According to r2SCAN+U+rVV10, RbTl₂TiI₆ (P1, No. 1) has a mean Ti spin magnetic moment including the spin polarization it induces of 1 μ_B.